Computed values

## TaCoB (space group P21/m, monoclinic)
r²SCAN results
calculated band gap with spin-orbit coupling: 0.00 eV

## indium antimonate (InSbO4) (space group Cmmm, orthorhombic)
r2SCAN shifted to the HSE06 gap results
calculated onset above band gap: 0.77 eV
onset of direct absorption at 10 per μm: 4.31 eV
direct absorption at 589 nm: 0.00 per μm
efficiency of an ideal solar cell 0.5 μm thick by direct absorption: 2.1 %

## HfZr2Pt4Sb4 (space group I-42m, tetragonal), for T = 600 K
r²SCAN results
frequency below which heat is carried in 100 nm grains (50%): 53 cm-1
frequency below which heat is carried in 100 nm grains (90%): 130 cm-1

## HgSnS3 (space group P21/m, monoclinic)
DD-RSH-CAM with spin-orbit coupling results
calculated excess of the least direct gap over the band gap by DD-RSH-CAM: 0.00 eV

## RbSrLaBr6 (space group P-31c, trigonal)
r2SCAN+rVV10 results
electron density of states mass: 40 m_e
effective density of conduction states at 300 K: 6.5e+21 per cm³
distance to the next conduction band: 0.00 eV
hole mass: 5.0 m_e
hole density of states mass: 10 m_e
effective density of valence states at 300 K: 8.5e+20 per cm³

## Mg4Ga2Al5 (space group P2/m)
r²SCAN results
unscreened plasma energy of free electrons: 7.58 eV
least unscreened plasma energy over polarisations: 7.22 eV
lowest plasmon: 13.87 eV
plasmonic quality −ε1/ε2 at 633 nm: 1.4
sunlight absorbed by an opaque piece: 15 %
daylight through a 10 nm film: 13 %

## lambda-neodymium borate, for T = 300 K
r²SCAN results
cubic forces at classical thermal displacements percent of harmonic: 13
four phonon percent of heat carrying phonons scattering: 7
tunnelling percent of conductivity: 9

## La3CoAl3Sn2 (space group P-62m)
r²SCAN results
field gradient Vzz (La): -4.73 ×10²¹ V/m²
field gradient's asymmetry (La): 0.83
quadrupole coupling size (La): 23.6 MHz
highest NQR line (La): 4.67 MHz
field gradient Vzz (Co): 4.11 ×10²¹ V/m²
field gradient's asymmetry (Co): 0.03

## calcium metaborate(II)
r²SCAN results
rms displacement along one axis at 298 K (Ca): 0.075 Å
rms displacement along one axis at 298 K (B): 0.073 Å
rms displacement along one axis at 298 K (O): 0.085 Å

## ErNiO3 (space group P21/c)
r2SCAN+U results
remark: 4f moments left out
largest atomic moment: 1.48 μB
magnetisation: 0.22 T
lead of parallel spins over the best other order: 26 meV per magnetic atom

## C14H28Cu2O20(011) slab (space group P-1, triclinic), H (out of H3O2) termination above a half layer of O, 2 H (out of H4O), H, H2O (out of H4O), a half layer of O, CuO, O, H, H2O2 (out of H3O2) and H, from the bulk band edges
r2SCAN+rVV10 results
surface ionization energy: 5.90 eV

## barium aluminum sulfide (BaAl2S4) (space group I422, tetragonal), (100) surface, 11.5 Å thick film
HSE06 results
surface energy: 0.22 J/m2

## Mg3PtGa3Ge2 (space group P-62m, hexagonal)
HISS results
volume: 17.5 Å³/atom

## Hf2Zr2Ni3As8 (space group P-4m2, tetragonal), Pb_As center (site 4 of 4), 6.25% Pb-doped
PBEsol results
density of states within about 0.4 eV of the Fermi level: 0.487 states/eV per atom

## Mg6NiFeO8 (space group I4/mmm, tetragonal), V_Ni^0 center, at the Ni-rich extreme
r2SCAN+U results
defect formation energy: 0.54 eV

## LaCuAgGe2 (space group I-4m2, tetragonal)
PET-OMat-S (machine-learned potential) results
bulk modulus: 85 GPa